Q: What does AM05 give for barium chromate (BaCrO4) [I41/amd]?
A: The c11 is 90.77 GPa, the c12 is 12.11 GPa, the c13 is 33.98 GPa, the c33 is 161.2 GPa and the c44 is 16.82 GPa.

Q: What does BLYP give for MgIn2S4 [Imma] (remark: in the model cell's axes, which needn't be the real crystal's)?
A: The c11 is 103 GPa, the c12 is 24.3 GPa, the c13 is 47.8 GPa, the c33 is 76.2 GPa, the c44 is 36.3 GPa and the c66 is 14.0 GPa.

Q: What does PET-MAD-S 1.6 (machine-learned potential) give for HgCu2SbS4 [I-42m]?
A: The c11 is 78.84 GPa, the c12 is 58.52 GPa, the c13 is 58.60 GPa, the c33 is 82.08 GPa and the c44 is 0.03 GPa.

Task: estimate the PBEsol result for KIn2Cu3P2 (potassium indium copper phosphide) [R-3m] (remark: doubtful: the cell is unstable against strain in DFT).
Answer: c11 23.23 GPa, c12 46.94 GPa, c13 24.32 GPa, c33 75.99 GPa and c44 10.23 GPa

Task: estimate the PBEsol result for LaP2 [Fm-3m] (remark: doubtful: the cell is unstable against strain in DFT).
Answer: c11 -19.98 GPa, c12 99.93 GPa and c44 23.24 GPa